DFT results

Formula	Space group	Method	Heat of formation [eV/atom]
Be2PdSe2S	P-4m2	r²SCAN	-0.81